DFT results

Crystal; Symmetry; System; Method; Remark; Result
Ca5Si3; I4/mcm, tetragonal; -; r²SCAN; -; "R at λ = 450 nm 50 %; R at λ = 550 nm 49 %; R at λ = 633 nm 42 %; R at λ = 650 nm 41 %"
Mg2ZnN2; I4/mmm, tetragonal; Al-for-Zn substitution, in equilibrium with the phases into which the crystal would decompose; r²SCAN with HSE06 band edges; -; formation energy with the Fermi level at midgap 2.22 eV
CuB3SeS3; C2/m, monoclinic; -; r²SCAN; -; enthalpy of formation -0.35 eV per atom
CaIrIn5; P4/mmm, tetragonal; -; r²SCAN; -; "interband part of Im ε(ω) at a photon energy of 3 eV 10; interband part of Im ε(ω) at a photon energy of 5 eV 5.7"
Ni5Pt(001); C2/m, monoclinic; top layer 3 Ni, then Ni2Pt; r²SCAN; -; E_vac − E_F 4.81 eV
Ba2MgIr2Ga; Ibam, orthorhombic; -; r²SCAN; -; "unscreened free-electron (Drude) plasma energy 2.90 eV; minimum principal-axis bare plasma energy ħω_p,min 1.51 eV; lowest plasmon frequency 10.49 eV; absorptance averaged over the solar spectrum in the opaque limit 45 %; visible light transmission (VLT) through a 10 nm film 24 %; hyperbolic spectral bandwidth Δ(ħω) 0.00 eV"
K2S3; Cmc21, orthorhombic; -; r²SCAN+rVV10 and r²SCAN; -; "centre wavenumber of the strongest Raman band 462 cm^-1; Raman peak area percent (strongest line) 35; Raman scattering efficiency S of the strongest mode 1800 ×10⁻⁹ per cm per sr; total Raman scattering efficiency S 5100 ×10⁻⁹ per cm per sr; mean ε_∞ 3.87"
Fe4CoPt3; I4/mmm, tetragonal; -; r²SCAN; -; "perceptual lightness L* 81; CIELAB a* -1; yellowness (b*) 0.00; CIELAB chroma 1"
PtIrGeSi; Pm, monoclinic; -0.75% biaxial strain in the (010) plane; r²SCAN; -; "first-shell Pt bond distance (max.) 3.029 Å; strain perpendicular to the (010) plane 0.722 %"
PtAlTaO6; P42nm, tetragonal; holes; HSE06+SOC; -; "S at carrier concentration 1e+18 cm⁻³ and T = 600 K 797 uV/K; S at carrier concentration 1e+19 cm⁻³ and T = 600 K 599 uV/K; S at carrier concentration 1e+20 cm⁻³ and T = 600 K 400 uV/K; S at carrier concentration 1e+21 cm⁻³ and T = 600 K 201 uV/K"
In2Sc2AlN5; R3m; on the lattice of Y2Sc2AlN5; r²SCAN; -; lowest zone-center optical phonon frequency (negative if imaginary) 80.32 cm^-1
film of Ta3B2(100) on Bi2O2Se(103); -; -; r²SCAN+rVV10; -; minimum interfacial distance 1.97 Å
diamond cubic Si; Fd-3m; interstitial Mn; HSE; -; "total magnetic moment in charge state +2 5 Bohr magnetons; total magnetic moment in charge state +1 4 Bohr magnetons; total magnetic moment in charge state 0 3 Bohr magnetons"
film of Pt(100) on BaAl2Te4(100); -; -; r²SCAN+rVV10 with HSE06 band edges; this method failed a lab check: a barrier's change between two metals on one substrate; "n-type barrier height 0.987 eV; p-type barrier height 1.03 eV"
PbO; Pnma, orthorhombic; holes; HSE06+SOC; -; "S at carrier concentration 1e+18 cm⁻³ and T = 600 K 681 uV/K; S at carrier concentration 1e+19 cm⁻³ and T = 600 K 484 uV/K; S at carrier concentration 1e+20 cm⁻³ and T = 600 K 292 uV/K; S at carrier concentration 1e+21 cm⁻³ and T = 600 K 146 uV/K"
NpFeRh2; P4/mmm, tetragonal; -; r²SCAN; -; electronic density of states N(E_F) with SO coupling 0.94 per eV per atom